DFT results

crystal; space group; system; functional; remark; result
NaPbSb; P63mc; -; PET-OMAD-S (machine-learned potential); -; atomic volume 31.3 Å^3/atom
Ca2[B3O4(OH)4]Cl; P21/c; -; HSE; -; "calculated minimum direct band gap 7.36 eV; calculated E_g (with SOC) 7.31 eV"
TiVMn2; Fm-3m; -; r²SCAN; -; atomic volume 13.1 Å^3/atom
rhombohedral K4ZnP2; R-3m; -; r²SCAN+rVV10; -; "ab-plane hole mass 3.0 mₑ; effective hole mass along the crystallographic c axis 25 mₑ"
tetragonal Mg5PdIn; P4/mmm; -; HSE; -; calculated bandgap 0.00 eV
orthorhombic AgPaS3; Pmc21; -; r²SCAN; -; "CIELAB lightness L* 67; a* -2; CIELAB b* 6; C*_ab 6"
monoclinic Cu2CdSnTe3S; Cm; -; r²SCAN+rVV10; -; "r2SCAN-BTE κ_l ∥ a at 300 K 4.41 W m⁻¹ K⁻¹; lattice thermal conductivity along the b axis at 300 K (BTE, r2SCAN) 4.07 W m⁻¹ K⁻¹; κ_L,c(300 K) from DFT (r2SCAN) + phonon BTE 3.67 W m⁻¹ K⁻¹; phonon mean free path at 50% cumulative lattice thermal conductivity at 300 K (BTE, r2SCAN) 91.1 nm; lattice contribution to the thermal conductivity at 300 K (directional average, single isotope per element, r2SCAN + BTE) 3.97 W m⁻¹ K⁻¹; four-phonon scattering rate of heat-carrying phonons normalized to their total rate at 300 K (Boltzmann equation, r2SCAN functional) 16.6 %"
monoclinic La6Ge2PSe3; C2/m; -; r²SCAN+rVV10; -; "average Bader charge of La 1.62 e; average Bader charge of Ge -1.85 e; average Bader charge of P -1.80 e; average Bader charge of Se -1.39 e"
Sc6Te2Se; C2/m; (310) surface; r²SCAN; -; surface energy per unit area 0.83 J m⁻²
monoclinic CuAlSeS; Cc; temperature: 600, bands: hse06, carriers: holes, doping: 19; perturbation theory (r²SCAN); -; ε_inf specified in the AMSET settings 6.5
Na2PbNpBr8; P2/m; -; r²SCAN+U; -; "average Bader charge of Na 0.88 e; average Bader charge of Pb 1.24 e; average Bader charge of Np 2.19 e; average Bader charge of Br -0.65 e"
rhombohedral TlScF6; R-3; at 15 GPa; HSE06+BSE; -; "ground-state direct-exciton binding energy 1.199 eV; lowest optically allowed excitonic transition energy 5.382 eV; index of refraction n at a wavelength of 589 nm accounting for electron-hole attraction 1.747"
monoclinic Fe3Mn2Pt4Au3; P2/m; -; HISS; -; "N(E) within ~0.4 eV of E_F 0.201 states/eV per atom; spin polarisation near the Fermi level -20.77 %; maximum spin magnetic moment on a single atom 4.392 μ_B"
MnCo3; P63/mmc; -; r²SCAN; -; "mass density 8.34 g/cm³; energy relative to competing phases 208 meV per atom; atomization energy per atom 4.27 eV per atom; density of states at the Fermi level 0.87 per eV per atom"
Sc2WO6; P42/mnm; C on O's site, site 8j at 0.31 0.31 0.35; HSE; further charges may be stable; "trap level E_t − E_v (3+/4+) 2.52 eV; trap depth E_c − E_t (3+/4+) 1.41 eV; trap level E_t − E_v (2+/3+) 2.61 eV; trap depth E_c − E_t (2+/3+) 1.32 eV; trap level E_t − E_v (2−/2+) 2.76 eV; trap depth E_c − E_t (2−/2+) 1.17 eV"
zinc metasilicate ilmenite; -; -; HSE; -; calculated minimum vertical band gap 6.155 eV